{"formula": "ordered W0.5Mo0.5S2", "sg": "P-3m1", "case": "iron atom occupying a tungsten lattice site", "xc": "r²SCAN+rVV10 with HSE06 band edges", "remark": "further charges may be stable", "ZPL (e⁻ capture at q = 0) [eV]": 0.78, "Franck–Condon relaxation energy on electron trapping by the 0 charge state [eV]": 0.32, "mean phonon energy Eph for capture of an electron by the 0 charge state [meV]": 37, "HR factor S, lower limit (e⁻ capture, charge state 0)": 8.6, "classical CC-diagram barrier to nonradiative electron trapping by a defect of charge 0 [eV]": 0.16, "emission maximum assuming radiative electron capture by a center of charge 0 [eV]": 0.46}
{"formula": "Sc2SbS", "sg": "R3m", "case": "(11-20) surface, slab thickness = 3.7 Å", "xc": "mBEEF", "WF [eV]": 4.1}
{"formula": "Gd3YO6", "sg": "R-3", "xc": "Boltzmann equation in r²SCAN", "off-diagonal share of the lattice thermal conductivity at 300 K from r2SCAN Boltzmann transport [%]": 3.68, "r2SCAN average phonon linewidth-to-frequency ratio at 300 K [%]": 1.7}
{"formula": "ordered MoS0.5Se1.5", "sg": "Pmn21", "xc": "r²SCAN+D3(BJ)", "formation energy per atom [eV atom⁻¹]": -0.8}
{"formula": "MnCo3H4", "sg": "Pm-3m", "xc": "DFT (r2SCAN)", "real dielectric function ε1(633 nm)": 5.8, "imaginary relative permittivity (2nk) at 633 nm": 36}
{"formula": "CaF2", "sg": "Fm-3m", "case": "migration of the Na_Ca–V_Ca pair, fluorite-type, charge state -3", "xc": "hybrid DFT (HSE06)", "remark": "The guest and the vacancy have formal charges of one sign, so they may repel, and be kept together only by the definition", "Em (3D) [eV]": 1.89, "highest solute-jump saddle-point energy Esp [eV]": 1.42}
{"formula": "Ca2FeIr4Si3", "sg": "P-4m2", "xc": "DFT (r2SCAN)", "density of states at the Fermi level with spin-orbit coupling [per eV per atom]": 0.34, "spin-orbit-corrected cohesive energy E_coh [eV atom⁻¹]": 5.66}
{"formula": "MgPt5", "sg": "Cmmm", "xc": "EAM (force field)", "lowest Γ-point phonon frequency excluding acoustic modes (imaginary reported as negative) [cm^-1]": 85.98}